First-principles data

Calculations on TiRhAg₂ [I4/mmm] with DFT-HSE06 (remark: without LO-TO splitting) yield a highest optical phonon frequency at Γ of 233 cm-1.